KNa₂P (Fm3̄m) by HSE06 -> bulk elastic modulus 27 GPa
I₅KPb₂ (I4/mcm) by r2SCAN+rVV10 -> closest Pb–I contact distance 3.14 angstrom, closest K–I contact distance 3.76 angstrom
O₆ScY₃ (R3̄), [112̄0] axis strained uniaxially by +1% by MACE-MPA-0 (machine-learned potential) -> V/N 14.5 Å³/atom
HfTiMnRh (P4mm) by r2SCAN -> ħω_p (intraband, unscreened) 2.72 eV, minimum unscreened plasma energy over polarizations 2.27 eV, lowest bulk plasmon energy 10.36 eV, percentage of solar radiation absorbed by an opaque slab 43 %, luminous transmittance T_lum for a 10 nm thin film 17 %, width of the hyperbolic region 0.00 eV
Cl₁₀K₄ORu₂ (I4/mmm) by r2SCAN and r2SCAN+rVV10 -> highest polar LO phonon frequency 958 cm-1
ordered Cd₀.₈₇₅Hg₀.₁₂₅S₀.₈₇₅Se₀.₁₂₅ (R3m), V_S⁰ (site 1 of 7), relative to the pure elements, supercell of 48 atoms by HSE06 -> defect formation enthalpy ΔHf 3.07 eV
MgP₁₄Sn (Pnma) by r2SCAN -> bulk elastic modulus 25 GPa
CN₄Zr₅ (R3̄m), (0001) surface plane, a half-occupied layer of Zr termination above N, Zr, N and Zr by r2SCAN -> displacement of surface zirconium atoms away from the middle of the slab -0.23 angstrom
Ag₃Sn/CdS (0001) Schottky junction by r2SCAN with HSE06 band edges (remark: this method failed its lab check) -> n-type SBH 0.29 eV, p-type SBH 1.87 eV
Cu₂GeMgTe₄ (I4̄2m), positive charge carriers (holes) by HSE06 + spin-orbit coupling -> peak thermoelectric power factor per relaxation time at 300 K 5.4 ×10¹⁰ W/(m K² s), peak thermoelectric power factor per relaxation time at 600 K 15 ×10¹⁰ W/(m K² s), peak thermoelectric power factor per relaxation time at 900 K 30 ×10¹⁰ W/(m K² s)
CaMoO₄ (001)/La₂Si₂O₇ (011) interface by r2SCAN+rVV10 -> interfacial work of separation 0.81 J m-2, shortest film–substrate distance 2.20 angstrom, interface dipole potential 2.34 eV
CsTc3Se4Br2 (P21/c) by r2SCAN + spin-orbit coupling -> spin splitting of the valence band 0.00 meV, VB spin-splitting coefficient α 0.00 eV Å, conduction band spin-splitting energy 0.00 meV, spin-splitting coefficient αCB 0.00 eV Å